KSn2I6 (C2/m) by r2SCAN+rVV10 => energy above the ground-state hull 64 meV per atom, cohesive energy E_c 2.53 eV/atom, Fermi-level density of states 0.13 per eV per atom, bare electronic specific heat coefficient γ 2.88 mJ/(mol K²), ρ 4.30 g cm⁻³, formation energy with SOC -0.679 eV/atom
HfV2Ni9 (P4/mmm) by r²SCAN => energy above the ground-state hull 70 meV per atom, cohesive energy E_c 5.04 eV/atom, Fermi-level density of states 0.77 per eV per atom, bare electronic specific heat coefficient γ 21.8 mJ/(mol K²), ρ 9.69 g cm⁻³, formation energy with SOC -0.247 eV/atom
1T-Li2MnO2 by r2SCAN+U => vib. entropy (50 K) 2.5 J/(mol K), vib. entropy (100 K) 14.5 J/(mol K), vib. entropy (200 K) 48.5 J/(mol K), vib. entropy (298 K) 82.0 J/(mol K), vib. entropy (600 K) 156.0 J/(mol K), vib. entropy (1000 K) 217.0 J/(mol K)
Sc2Hf4Sn3N3 (C2/c) by r²SCAN => energy above the ground-state hull 64 meV per atom, cohesive energy E_c 6.02 eV/atom, Fermi-level density of states 0.35 per eV per atom, bare electronic specific heat coefficient γ 10.0 mJ/(mol K²), ρ 9.97 g cm⁻³, formation energy with SOC -1.214 eV/atom
CoRu2Fe (P4/mmm) by PBEsol+DMFT => electronic specific heat coefficient 17.284 mJ/(mol K²)
C15 TiCr2 by r²SCAN => energy above the ground-state hull 82 meV per atom, cohesive energy E_c 3.80 eV/atom, Fermi-level density of states 0.46 per eV per atom, bare electronic specific heat coefficient γ 3.27 mJ/(mol K²), ρ 6.35 g cm⁻³
Ba2(C3O3N3)(OCN) (P-1) by r²SCAN => C_V at 50 K 56 J/(mol K), C_V at 100 K 113 J/(mol K), C_V at 200 K 169 J/(mol K), C_V at 298 K 207 J/(mol K), C_V at 600 K 279 J/(mol K), C_V at 1000 K 316 J/(mol K)
Ba2NiZn6 (P-3m1) by r²SCAN => energy above the ground-state hull 136 meV per atom, cohesive energy E_c 2.06 eV/atom, Fermi-level density of states 0.52 per eV per atom, bare electronic specific heat coefficient γ 11.16 mJ/(mol K²), ρ 5.70 g cm⁻³
nickel oxide (NiO) (Fm-3m) by PBEsol, harmonic => ω_upper/ω_lower for the first phonon band gap (PBEsol, 1 if none) 1, zero-point vibrational energy calculated with PBEsol 52.2 meV per atom, S_vib (298 K, PBEsol) 42.4 J/(mol K), C_V per unit volume at 298 K from PBEsol harmonic phonons 4.03 MJ/(m³·K); vs experiment: standard entropy 9.1 cal/(mol K) (298 K, nonstoichiometric compound)
ScAl2Si2 (P-3m1) by PET-OMAD-S (machine-learned potential) => softest optical mode frequency at q = 0 (negative if unstable) 159.2 cm-1, average linear thermal expansion coefficient at room temperature 11.19 ppm/°C, Grüneisen parameter at room temperature 1.409, heat capacity at room temperature under constant pressure 110.30 J/(mol K), entropy at 298.15 K 122.70 J/(mol K)
Ti3Au2Pb (P4/mmm) by PBEsol+DMFT => electronic specific heat coefficient 28.068 mJ/(mol K²)
Ce4C2I2Br3 (C2/m) by r2SCAN+rVV10 => cohesive energy E_c 5.12 eV/atom, Fermi-level density of states 0.16 per eV per atom, bare electronic specific heat coefficient γ 4.1 mJ/(mol K²), ρ 5.61 g cm⁻³, formation energy with SOC -1.465 eV/atom
Sc4InC2Bi (P-6m2) by r²SCAN => energy above the ground-state hull 1 meV per atom, cohesive energy E_c 5.23 eV/atom, Fermi-level density of states 0.38 per eV per atom, bare electronic specific heat coefficient γ 7.12 mJ/(mol K²), ρ 5.86 g cm⁻³, formation energy with SOC -0.723 eV/atom
ZnMnS2 (P3m1) by PET-OMat, by thermodynamic integration => T_m (universal MLIP) 1143 K, ΔH_fus (uMLIP) 69.2 kJ/mol, solid-to-liquid volume change predicted by a foundation-model potential 3.5 %
pyrite-type palladium pernitride (PdN2) by r²SCAN => vib. entropy (50 K) 3.6 J/(mol K), vib. entropy (100 K) 15.0 J/(mol K), vib. entropy (200 K) 39.6 J/(mol K), vib. entropy (298 K) 60.0 J/(mol K), vib. entropy (600 K) 103.2 J/(mol K), vib. entropy (1000 K) 138.3 J/(mol K)
HfZr6Nb (Amm2) by r²SCAN => energy above the ground-state hull 89 meV per atom, cohesive energy E_c 5.79 eV/atom, Fermi-level density of states 0.86 per eV per atom, bare electronic specific heat coefficient γ 16.24 mJ/(mol K²), ρ 7.56 g cm⁻³, formation energy with SOC 0.076 eV/atom
Ag5SbS6 (C2/m) by r²SCAN => energy above the ground-state hull 38 meV per atom, cohesive energy E_c 3.01 eV/atom, Fermi-level density of states 0.44 per eV per atom, bare electronic specific heat coefficient γ 12.5 mJ/(mol K²), ρ 6.09 g cm⁻³, formation energy with SOC -0.123 eV/atom
Fe2CuAl (I4/mmm) by r²SCAN => energy above the ground-state hull 49 meV per atom, cohesive energy E_c 4.35 eV/atom, Fermi-level density of states 0.34 per eV per atom, bare electronic specific heat coefficient γ 3.24 mJ/(mol K²), ρ 6.91 g cm⁻³
Zn2GeF8 (C2/m) by r²SCAN => vib. entropy (50 K) 19 J/(mol K), vib. entropy (100 K) 66 J/(mol K), vib. entropy (200 K) 168 J/(mol K), vib. entropy (298 K) 251 J/(mol K), vib. entropy (600 K) 424 J/(mol K), vib. entropy (1000 K) 559 J/(mol K)
PuCoSn (P-62m) by r²SCAN => energy above the ground-state hull 98 meV per atom, cohesive energy E_c 4.04 eV/atom, Fermi-level density of states 1.18 per eV per atom, bare electronic specific heat coefficient γ 8.34 mJ/(mol K²), ρ 11.57 g cm⁻³, formation energy with SOC -0.321 eV/atom
wolframite-type scandium tantalate (ScTaO4) (P2/c) by r²SCAN => C_V at 50 K 13.2 J/(mol K), C_V at 100 K 40.8 J/(mol K), C_V at 200 K 86.4 J/(mol K), C_V at 298 K 111.6 J/(mol K), C_V at 600 K 137.4 J/(mol K), C_V at 1000 K 145.2 J/(mol K)
Ba2SnBi4 (I4/mmm) by r2SCAN+rVV10 => energy above the ground-state hull 131 meV per atom, cohesive energy E_c 3.16 eV/atom, Fermi-level density of states 0.51 per eV per atom, bare electronic specific heat coefficient γ 8.40 mJ/(mol K²), ρ 8.03 g cm⁻³, formation energy with SOC -0.594 eV/atom
VWS3Se (P3m1) by PBEsol+DMFT => electronic specific heat coefficient 14.436 mJ/(mol K²)
RuTlOCl4 (C2/m), two-dimensional crystal, 2-layer stack by PBEsol+DMFT => electronic specific heat coefficient 4.851 mJ/(mol K²)